Simulation summary

We ran LDA on a sheet of MoSeTe (space group C2/m) (1 layer) and found that its cleavage energy is 0.23 J/m2.

When a sheet of CaCdBr4 (space group C2/m) (2 layers) is calculated with CHGNet 0.3.0+D3(BJ) (machine-learned potential), the cleavage energy is 0.17 J/m2.